Computed values

compound	symmetry	system	theory	remark	result	expt.
PdTeO4	P2_1/c	-	r²SCAN	-	G 71.4 GPa; Young's modulus 187 GPa; Poisson's ratio ν 0.31; mass per unit volume 6.82 g/cm³; bulk modulus −V(∂P/∂V) 159 GPa; elastic anisotropy (universal index) 2.2	-
Ag2BeSiTe4	I-4	-	GW (G₀W₀@r2SCAN)	-	calculated lowest direct bandgap 2.03 eV; quasi-particle pole strength at the valence band top 0.78; QP renormalization factor Z_CBM 0.78; calculated band gap in the presence of spin-orbit coupling 1.75 eV; calculated min. direct gap (incl. SOC) 1.87 eV	-
B4 ZnO	-	+1.8% shear strain between [1-100] and [11-20]	r2SCANh	-	calculated band gap E_g 2.09 eV	unstrained ZnO (P63mc): band gap = 3.2 eV (300 K)
Sr4TeSe3	R-3m	-	GGA-PBEsol	-	bulk modulus B_0 43 GPa	-
P4/nmm LaCuOS(102) on Fm-3m K2Te(110)	-	-	r2SCAN+rVV10	-	work of separation per unit area 0.609 J/m²; shortest interfacial contact distance 2.47 Å; interfacial dipole 0.321 eV	-
CdV2O4(OH)2	Pnma	-	r2SCAN+U	-	mass per unit volume 4.57 g/cm³; decomposition energy ΔE_d (compound minus competing phases) 32 meV/atom	-
Rb2Mn3S4	Ibam	-	r2SCAN+rVV10	-	hull distance 0.0 meV/atom; E_coh 4.02 eV atom⁻¹; mass per unit volume 3.56 g/cm³	density = 3.42 g/cm³ (orthorhombic, Cs2Mn3S4 type, single crystal, X-ray)
ScPdCuAu	I-4m2	-	r²SCAN	-	Bader volume averaged over Sc sites 10.0 Å^3; Bader volume averaged over Pd sites 18.2 Å^3; Bader volume averaged over Cu sites 13.8 Å^3; Bader volume averaged over Au sites 21.0 Å^3	-
Sr2Cu2TeO6Br2	P21/c	-	r²SCAN	-	pressure coefficient of the highest-frequency mode 6.4 cm-1/GPa; Gruneisen parameter of the highest phonon mode 0.46; lowest Grüneisen parameter among modes from 50 cm-1 upward 0.12; incompressibility 50 GPa	-
ZrMo2O8	Pmn2_1	-	r²SCAN	-	elastic stiffness C11 117 GPa; elastic stiffness C12 48.1 GPa; elastic stiffness C13 40.0 GPa; elastic stiffness C22 66.2 GPa; elastic stiffness C23 37.6 GPa; elastic stiffness C33 112 GPa	-
Ba3Te2S	P-3m1	at 300 K	r2SCAN+rVV10	-	median phonon mean free path for heat conduction 22 nm; median v_g (heat carriers) 1.6 km/s; median lifetime of heat-carrying phonons 14 ps	-
γ-Ge3N4	Fd-3m	-2.4% biaxial strain in the (110) plane	GGA-PBEsol	doubtful: two programs disagree under PBEsol	E_strained − E_unstrained 21.22 meV/atom	-
Bi3AsTe3S3	R3m	-	r2SCAN+rVV10	-	∂E_g/∂p 36.0 meV/GPa; calculated change in band gap per unit volumetric strain -1.09 eV; calculated logarithmic volume derivative of the minimum direct bandgap 0.83 eV; bulk modulus −V(∂P/∂V) 30.3 GPa	-
Ag6Au5Sn	Immm	-	r²SCAN	-	5p orbital population per Sn atom (occupied states) 3.0; band center ε_5p − E_F of occupied Sn states -3.80 eV	-
GaAl4P2As3	Cm	indium atom occupying an aluminum lattice site (In_Al) (site 3 of 4), 1 in 12	r²SCAN	-	unit-cell parameter a 13.17 Å; b-axis lattice constant 3.975 Å; lattice constant c 9.732 Å; average bond length at the dopant site (4 nearest neighbors) 2.572 Å; ΔV_atom/V_atom 1.458 %	-
ZnAlON	Pmc2_1	-	r²SCAN	-	α_V/3 at room temperature 5.0 ppm/K; average linear CTE (300–1000 K) 6.7 ppm/K; fully quasi-harmonic thermal expansion coefficient at room temperature 5.1 ppm/K; mean Gruneisen coefficient γ(300 K) 0.96; thermal pressure coefficient γ_V at room temperature 2.5 MPa/K; ZPE-induced relative change in equilibrium volume 0.77 % of volume	-